First-principles data

At the MACE-MPA-0 (machine-learned potential) level, hexagonal Ba1 Pt5 (P6/mmm, hexagonal) shows a unit cell volume (Z = 1) of 119.7 Å³.
According to HSE06+D3, rhombohedral P1 Si1 (R3m, rhombohedral) has a unit cell volume (hexagonal axes, Z = 6) of 247.6 Å³ and a volume per atom of 20.63 Å³.
According to r2SCAN, orthorhombic Ga2 Li3 Ni1 (Imm2, orthorhombic) has a unit cell volume (24 atoms) of 315.4 Å³.
At the PET-MAD-S 1.6 (machine-learned potential) level, trigonal Al1 Cs1 F6 Hg1 (P312, trigonal) shows a unit cell volume (9 atoms) of 172.3 Å³.
According to r2SCAN, thortveitite-type Y2Si2O7 has a unit cell volume of 286.7 Å³ and a number of formula units Z of 2.
According to MS2, monoclinic Cd5 Hg1 S6 (Pm, monoclinic) has a unit cell volume (12 atoms) of 305.5 Å³.
According to BEEF-vdW, rhombohedral N1 S1 Y2 (R3m, rhombohedral) has a unit cell volume (hexagonal axes) of 217.2 Å³, a number of atoms in the cell of 12 and a volume per atom of 18.10 Å³.
At the r2SCAN level, orthorhombic O10 Ru1 V2 W1 (Pmn21, orthorhombic) shows a unit cell volume (28 atoms) of 432.2 Å³.